a-O71.43Ta28.57, Bi_Ta center, average over sites / r²SCAN (remark: the same calculation in HSE06 failed its lab check; a learned potential made the glass) / (+1/0) defect level above the top of the valence band 0.79 eV / (0/−1) defect level above the top of the valence band 1.32 eV / (−1/−2) defect level above the top of the valence band 0.68 eV / (−2/−3) defect level above the top of the valence band 3.98 eV / (+1/−1) defect level above the top of the valence band 1.05 eV / (0/−2) defect level above the top of the valence band 1.00 eV
C15 ZrZn2 / HSE / T_Debye 405 K [experiment: Debye temperature 327 K (cubic Laves phase, MgCu2 type, polycrystal, calorimetric, at 0 K, zero field)]
LiTl2PS4 in Fddd / r2SCAN+rVV10 / number of electrons in occupied 6s states per Tl atom 1.9 / DOS-weighted average of E − E_VBM over occupied Tl 6s states -4.12 eV / number of electrons in occupied 6p states per Tl atom 0.8 / number of electrons in occupied 3p states per P atom 2.8 / number of electrons in occupied 3p states per S atom 4.6 / DOS-weighted average of E − E_VBM over occupied S 3p states -2.09 eV
NiGe(BO3)2 in #148 / r2SCAN+U / mean Ni on-site force constant 183 N/m / mean Ge on-site force constant 431 N/m / mean B on-site force constant 629 N/m / mean O on-site force constant 378 N/m
TiMnPt2 in #123 / r²SCAN / atomic volume 14.8 Å³/atom
NiPd2As4 in #12 / r²SCAN / real part ε1 of the complex permittivity for 633 nm light -8.4 / ε″(633 nm) 27
Rh5Ir2Zn in #139 / r²SCAN / atomic volume 13.8 Å³/atom
MnPdCu6 in #187 / r²SCAN / Drude plasma frequency 5.77 eV / rms band velocity at the Fermi level 6.60 ×10⁵ m/s / ρ·λ 10.9 ×10⁻¹⁶ Ω m² / min. plasma freq. 5.15 eV / maximum Drude plasma frequency 6.83 eV / ρλ along the most favorable axis 8.14 ×10⁻¹⁶ Ω m²
a-Si0.87Al0.13O1.2N0.49 / a learned potential / mass density 2.580 g/cm3 / number density of atoms 77.403 atoms/nm³ / average coordination number of the cations 4.005
Ag3Cd2AsO6 in #12, [010]–[100] shear strain: +2.4% / CHGNet 0.3.0 (machine-learned potential) / E(ε) − E(0) 0.659 meV/atom / stress in shear 0.594 GPa
ZnCN2 in #122, Zn_i center / DD-RSH-CAM (remark: further charges may be stable) / (+2/0) defect level above the top of the valence band 3.92 eV / (+2/0) defect level below the bottom of the conduction band 2.38 eV
Pb2Hg2SSe3 in #156 / r²SCAN / formation energy -0.31 eV atom⁻¹
ZnY3N in #47 / optPBE-vdW / atomic volume 21.9 Å³/atom
Ba4PBiO in #107, (100)-oriented surface, film thickness 5.1 Å / HSE (remark: doubtful: it includes the strain energy of another functional's geometry) / specific surface energy 0.35 J/m2
Ge2As2Te5(0001)/KPrTe2(0001) / r2SCAN+rVV10 with HSE06 band edges (remark: 4f levels left out) / barrier height for holes going from Ge2As2Te5 to KPrTe2 -0.62 eV / barrier height for electrons going from KPrTe2 to Ge2As2Te5 -1.77 eV
CrNi2Ir2 in #71 / r²SCAN / Drude plasma frequency 3.91 eV / rms band velocity at the Fermi level 2.48 ×10⁵ m/s / ρ·λ 8.77 ×10⁻¹⁶ Ω m² / min. plasma freq. 3.48 eV / maximum Drude plasma frequency 4.43 eV / ρλ along the most favorable axis 7.28 ×10⁻¹⁶ Ω m²
AuPd2CuSn2 in #156 / GGA-PBEsol / formation energy -0.29 eV atom⁻¹
HgxMg1−xTe (x = 0.25)/InSb heterojunction on Hg0.25Mg0.75Te(110) / HSE06 + SOC / barrier height for holes going from Hg0.25Mg0.75Te to InSb -1.196 eV / theoretical Eg(Hg0.25Mg0.75Te) 1.845 eV / theoretical Eg(InSb) 0.109 eV
LaV2Ir2 in #139 / r²SCAN / worst-axis ρ0λ 42.0 ×10⁻¹⁶ Ω m²
MoP4 in C2/c, electrons / r2SCAN + SOC (remark: The undoped crystal's own electrons and holes change the coefficient by 10 μV/K or more up to 10²⁰ per cm³ at 300 K, up to 10²⁰ at 600 K and up to 10²¹ at 900 K, and the second set's often at heavier doping and lower temperature too. Those values hang on the overlap, and on giving electrons and holes the same relaxation time. r2SCAN can close a real gap. HSE06 gives these bands a gap of 0.03 eV) / 900 K Seebeck coefficient when doped to 1e+18 carriers per cubic centimeter -17 μV K⁻¹ / 900 K Seebeck coefficient when doped to 1e+19 carriers per cubic centimeter -18 μV K⁻¹ / 900 K Seebeck coefficient when doped to 1e+20 carriers per cubic centimeter -32 μV K⁻¹ / 900 K Seebeck coefficient when doped to 1e+21 carriers per cubic centimeter -76 μV K⁻¹
Mg2Cu2Ge in #15 / r²SCAN / real part ε1 of the complex permittivity for 633 nm light -2.8 / ε″(633 nm) 20
CuMnCr4Se8 in #216, at 600 kelvin / r²SCAN / median phonon MFP for thermal transport 56 nm / v_median of heat-carrying phonons 2.2 km s⁻¹ / median τ of heat-carrying phonons 15 ps
TiV2P in #63 / r²SCAN / bulk modulus B0 187 GPa
C14H10CdN2O5 in #13 / r2SCAN+rVV10 / m*h,∥c 16 m_0
monolayer PtSe2 in contact with Ag(110) / r2SCAN+rVV10 / unrelaxed work of separation W_sep 0.900 J/m2 / equilibrium interlayer distance deq 2.40 Å / WF of the contact 4.17 eV / vacuum level with the sheet relative to that without it 0.582 eV
YAgMo2O8 in #12 / r²SCAN / principal EFG component Vzz at the Ag site -8.22 ×10²¹ V/m² / Ag-site field-gradient asymmetry parameter 0.16 / principal EFG component Vzz at the Y site -5.62 ×10²¹ V/m² / Y-site field-gradient asymmetry parameter 0.32
MgZn7O8 in #156 / r²SCAN / electronic dielectric permittivity εel (r2SCAN meta-GGA) 4.05
LiErSe2 in #166 / r²SCAN / NN Er–Se separation 2.83 Å / NN Li–Se separation 2.83 Å
Na2Y(CO3)F3 in #61 / r²SCAN / m*h,∥c 24 m_0 / hole effective mass along the b axis 33 m_0
TaNi4Zn3 in #123 / r²SCAN / number of electrons in occupied 5d states per Ta atom 4.2 / occupied Ta 5d band center relative to the Fermi level -2.74 eV / number of electrons in occupied 3d states per Ni atom 9.0 / occupied Ni 3d band center relative to the Fermi level -2.02 eV / number of electrons in occupied 3d states per Zn atom 10 / occupied Zn 3d band center relative to the Fermi level -7.48 eV
Ta3Cr2Mo4 in #164 / GGA-PBEsol / atomic volume 15.2 Å³/atom
SrTa2O6 in #12 / r²SCAN / optical dielectric constant 3.61 / ε_ionic 8.61 / optical index n 1.90 / double refraction 0.170 / normal-incidence reflectivity from ε∞ 0.096 / electronic part of the polarisability (αel) 14.7 Å³ per formula unit